At the r²SCAN + spin-orbit coupling level, hole-type charge carriers in Cu6 S8 Ta1 V1 (space group P-4m2, No. 115) (remark: The undoped crystal's own electrons and holes change the coefficient by 10 μV/K or more up to 10¹⁸ per cm³ at 900 K, and the second set's often at heavier doping and lower temperature too. Those values hang on the gap, and on giving electrons and holes the same relaxation time. r2SCAN usually makes a gap too narrow. HSE06 gives these bands a gap of 2.14 eV) shows a Seebeck coefficient at 900 K (doping 1e+18 per cm³) of 728 μV/K, a Seebeck coefficient at 900 K (doping 1e+19 per cm³) of 542 μV/K, a Seebeck coefficient at 900 K (doping 1e+20 per cm³) of 346 μV/K and a Seebeck coefficient at 900 K (doping 1e+21 per cm³) of 156 μV/K.
According to r²SCAN, a dilute Zn solute in tetragonal Mo5Si3 (space group I4/mcm) (remark: it replaces Si) has a heat of solution at saturation of 0.39 eV and a change of volume of 1.9 Å³ per solute atom.
At the r²SCAN with HSE06 band edges level, interstitial Zn (Zn$_\text{i}$) in S1 Zn1 (space group P3m1, No. 156) (remark: further charges may be stable) shows a transition level above valence band (+2/+1) of 2.27 eV, a transition level below conduction band (+2/+1) of 1.11 eV, a transition level above valence band (+1/0) of 2.36 eV and a transition level below conduction band (+1/0) of 1.02 eV.
At the r²SCAN level, Cd2 In1 Pd3 (space group Cmmm, No. 65) shows a colour CIELAB (L*) of 78, a colour CIELAB (a*) of 9, a colour CIELAB (b*) of 15 and a colour CIELAB (C*) of 18.
At the r²SCAN level, BaScIrO6 (space group P312) shows a sizes of spin moments (with spin-orbit coupling, Ir) of 0.65 μB.
According to r²SCAN, C1 Ta1 Zr1 (space group P31m, No. 157) has a volume of 15.3 Å³/atom.
According to r²SCAN+U, the (001) surface of CaV2O4 (space group Fddd) (ending in half a plane of Ca over 2 O) has an outer atoms move out from slab middle (Ca) of -1.28 Å.
According to r²SCAN, the Te(3d) photoemission peak of Pb1 Sn1 Te2 (space group P4/mmm, No. 123) (reference: NiTe2, in space group 164) has a binding energy from the valence band top of 572.69 eV, a binding energy shift of 0.07 eV, an initial state part of the shift of -0.36 eV and a screening part of the shift of 0.43 eV.
According to r²SCAN, Cd1 Si1 (space group Cmcm, No. 63) has a density of 5.202 g/cm³, a mean distance to the nearest neighbour of 2.483 Å, a lattice constant a of 4.620 Å, a lattice constant b of 10.22 Å, a lattice constant c of 3.801 Å and a mean distance from the Cd site to its 6 nearest neighbours of 3.001 Å.
According to Boltzmann equation in PET-MAD, on a structure that the potential relaxed and DFT didn't, Cu2 O2 Sr1 (space group I4$_{1}$/amd, No. 141) (temperature: 300) has a mean lattice thermal conductivity at 300 K by the Boltzmann equation in a learned potential of 2.25 W/(m K), a lattice thermal conductivity in its best direction at 300 K by the Boltzmann equation in a learned potential of 2.36 W/(m K), a lattice thermal conductivity in its worst direction at 300 K by the Boltzmann equation in a learned potential of 2.20 W/(m K), a ratio of the best direction's lattice thermal conductivity to the worst's at 300 K by the Boltzmann equation in a learned potential of 1.07, a mean lattice thermal conductivity with one isotope of each element at 300 K by the Boltzmann equation in a learned potential of 2.26 W/(m K) and a mean width of the phonons, as a share of their frequency, at 300 K by the Boltzmann equation in a learned potential of 6.79 %.
At the r²SCAN level, La1 P2 Pd2 Sr1 (space group P6$_{3}$/mmc, No. 194) shows an elastic constant (C11) of 175 GPa, an elastic constant (C12) of 91.8 GPa, an elastic constant (C13) of 44.4 GPa, an elastic constant (C33) of 133 GPa and an elastic constant (C44) of 35.9 GPa.
According to r²SCAN, Np1 O6 Rb1 Sb1 (space group Imma, No. 74) has a volume of 16.9 Å³/atom.
According to r²SCAN+rVV10, C$_{9}$H$_{4}$MnN$_{2}$O$_{4}$ (space group P2$_{1}$/c, No. 14) has a largest spin moment within a sphere of 4.06 μB and a best other order less best altermagnet of -0.3 meV per magnetic atom.
According to r²SCAN, Cr2 Ta5 V1 (space group I4/mmm, No. 139) has a density of states within about 0.4 eV of the Fermi level of 1.233 states/eV per atom, a shear modulus (Hill average) of 32.42 GPa, a Young's modulus (Hill average) of 92.47 GPa, a highest zone-centre vibration of the computed cell of 258.7 cm⁻¹, an energy of mixing from V3Cr and Ta3Cr in the P4/mmm structure of 18.88 meV/atom and a Poisson's ratio (Hill average) of 0.426.
According to r²SCAN, SrRh2Sn2 (space group P4/nmm) has a field gradient Vzz (Sr) of 1.55 ×10²¹ V/m², a field gradient's asymmetry (Sr) of 0.00, a quadrupole coupling size (Sr) of 11.4 MHz and a highest NQR line (Sr) of 1.90 MHz.
According to GGA-PBEsol, Br3 Cs2 I3 Mo1 (space group P-3m1, No. 164) has a magnetic moment of 0.22 μB/atom.